DFT results

HSE06 hybrid DFT predicts that Ga3AlP4 (P-43m) has a conventional cell volume of 163.4 Å³, a number of atoms in the cell of 8 and a volume per atom of 20.43 Å³.